First-principles data

## CoAg5 (space group P4/mmm)
GGA-PBEsol results
conventional cell volume (Z = 1): 93.83 Å³

## Cu<sub>3</sub>AsS<sub>4</sub> (space group Fmm2, #42)
PET-MAD-S 1.6 (machine-learned potential) results
conventional cell volume (32 atoms): 581.3 Å³

## Ru
GGA-PBE results
conventional cell volume: 27.46 Å³
number of atoms in the cell: 2
volume per atom: 13.73 Å³

## polar orthorhombic HfO<sub>2</sub> (space group Pca2<sub>1</sub>, #29)
SCAN+rVV10 results
conventional cell volume: 129.9 Å³
number of formula units Z: 4